{"compound": "Sr5Ga2", "space_group": "Ibam", "method": "DFT-r2SCAN", "CIE L*": 81, "colour parameter a*": -3, "color parameter b*": 4, "chroma in the CIE L*a*b* colour space": 5}
{"compound": "VNi6Zn", "space_group": "P4/mmm", "method": "DFT-r2SCAN", "CIE L*": 88, "colour parameter a*": -1, "color parameter b*": 2, "chroma in the CIE L*a*b* colour space": 3}
{"compound": "Zr2Cu2Zn", "space_group": "P4/mbm", "method": "DFT-r2SCAN", "CIE L*": 79, "colour parameter a*": 0.00, "color parameter b*": 1, "chroma in the CIE L*a*b* colour space": 1}
{"compound": "RhSi4P4", "space_group": "P1", "method": "DFT-r2SCAN", "CIE L*": 63, "colour parameter a*": -3, "color parameter b*": -13, "chroma in the CIE L*a*b* colour space": 13}
{"compound": "B2 MgAg", "method": "DFT-r2SCAN", "CIE L*": 89, "colour parameter a*": -6, "color parameter b*": -6, "chroma in the CIE L*a*b* colour space": 9}
{"compound": "Ca2Zn3Sn", "space_group": "Fmmm", "method": "DFT-r2SCAN", "CIE L*": 82, "colour parameter a*": -1, "color parameter b*": 12, "chroma in the CIE L*a*b* colour space": 12}
{"compound": "La2FeAuC", "space_group": "P4/mmm", "method": "DFT-r2SCAN", "CIE L*": 76, "colour parameter a*": 0.00, "color parameter b*": 2, "chroma in the CIE L*a*b* colour space": 2}
{"compound": "In3Se", "space_group": "R-3m", "method": "r2SCAN+rVV10", "CIE L*": 85, "colour parameter a*": -1, "color parameter b*": -1, "chroma in the CIE L*a*b* colour space": 2}
{"compound": "Ag3Ga5", "space_group": "Imm2", "method": "DFT-r2SCAN", "CIE L*": 92, "colour parameter a*": 0.00, "color parameter b*": 2, "chroma in the CIE L*a*b* colour space": 2}
{"compound": "YPtSi", "space_group": "Pnma", "method": "DFT-r2SCAN", "CIE L*": 72, "colour parameter a*": 1, "color parameter b*": 4, "chroma in the CIE L*a*b* colour space": 4}
{"compound": "Ba4Mg3Ag", "space_group": "P4/mmm", "method": "DFT-r2SCAN", "CIE L*": 75, "colour parameter a*": -6, "color parameter b*": -4, "chroma in the CIE L*a*b* colour space": 7}
{"compound": "BaPd2Au", "space_group": "R-3m", "method": "DFT-r2SCAN", "CIE L*": 77, "colour parameter a*": 1, "color parameter b*": 1, "chroma in the CIE L*a*b* colour space": 2}